Calculated properties

HfScCu [I4mm] / WC / volume of the unit cell: 109.6 Å³ / number of atoms in the cell: 6
CaNb2In4 [I4/mmm] / HSE06 hybrid DFT / unit cell volume (14 atoms): 310.7 Å³
hexagonal W$_{2}$TiSe$_{6}$ [P$\bar{6}$m2, hexagonal] / r2SCAN+rVV10 / unit cell volume: 196.2 Å³ / number of formula units Z: 1
monoclinic NaLaTi$_{3}$Bi$_{5}$ [C2/m, monoclinic] / r2SCAN+rVV10 / conventional cell volume (Z = 4): 1054 Å³ / volume per atom: 26.34 Å³
tetragonal Ta$_{2}$MoSi [P4$_{2}$/mmc, tetragonal] / r2SCAN meta-GGA / unit cell volume: 126.7 Å³ / number of formula units Z: 2
tetragonal LaNiO$_{2}$ [P4/mmm, tetragonal] / r2SCAN meta-GGA / unit cell volume: 52.56 Å³ / number of formula units Z: 1 / volume per atom: 13.14 Å³
orthorhombic SnPbSi [Imm2, orthorhombic] / DFT-LDA / unit cell volume (Z = 4): 349.3 Å³ / volume per atom: 29.11 Å³
cubic NiSb [Fm$\bar{3}$m, cubic] / PW91 / cell volume V: 145.4 Å³ / number of formula units Z: 4 / volume per atom: 18.17 Å³
AgAu3Hg4Se2S2 [P1] / DFT (PBEsol) / unit cell volume: 295.4 Å³ / number of atoms in the cell: 12
Bi4O5S [P-1] / r2SCAN+rVV10 / cell volume V (20 atoms): 352.8 Å³
triclinic ReTe$_{2}$ [P$\bar{1}$, triclinic] / HSE06+D3 / volume of the conventional unit cell (Z = 4): 282.7 Å³
Ba2TmRuO6 [Fm-3m] / r2SCAN meta-GGA / volume of the unit cell: 570.0 Å³ / number of atoms in the cell: 40 / volume per atom: 14.25 Å³
trigonal AlGa$_{2}$As$_{2}$Sb [P3m1, trigonal] / DFT-LDA / unit cell volume (6 atoms): 146.8 Å³
trigonal ordered Mg$_{0.25}$Zn$_{0.75}$S [P3m1, trigonal] / SevenNet-0 (machine-learned potential) / cell volume (8 atoms): 167.4 Å³
orthorhombic CsDyCdSe$_{3}$ [Cmcm, orthorhombic] / MS2 / unit cell volume: 756.5 Å³ / number of atoms in the cell: 24
trigonal WSi$_{3}$C$_{4}$ [P3m1, trigonal] / GFN1-xTB (tight binding) / conventional cell volume (Z = 1): 95.07 Å³
cubic LiNbOsSn [F$\bar{4}$3m, cubic] / DFT (PBEsol) / cell volume (Z = 4): 249.5 Å³
orthorhombic YPtSi [Pnma, orthorhombic] / r2SCAN meta-GGA / unit cell volume: 223.6 Å³ / number of formula units Z: 4 / volume per atom: 18.63 Å³
rhombohedral Cd$_{5}$Se$_{2}$Te$_{3}$ [R3m, rhombohedral] / MS1 / volume of the unit cell (hexagonal axes): 979.5 Å³ / number of formula units Z: 3
monoclinic AgAuO$_{2}$ [C2/m, monoclinic] / r2SCAN meta-GGA / cell volume (8 atoms): 116.1 Å³ / volume per atom: 14.51 Å³
LiCoBr2F [P-1] / r2SCAN+U / unit cell volume: 204.3 Å³ / number of atoms in the cell: 10
orthorhombic Al$_{2}$TeO$_{6}$ [Fddd, orthorhombic] / r2SCAN+rVV10 / unit-cell volume (Z = 8): 760.3 Å³ / volume per atom: 10.56 Å³
rhombohedral Sc$_{6}$InYN$_{8}$ [R3m, rhombohedral] / r2SCAN meta-GGA / cell volume V (hexagonal axes, Z = 3): 572.8 Å³ / volume per atom: 11.93 Å³
tetragonal Pt$_{15}$CuSi$_{8}$ [I$\bar{4}$m2, tetragonal] / r2SCAN meta-GGA / unit cell volume (Z = 2): 737.8 Å³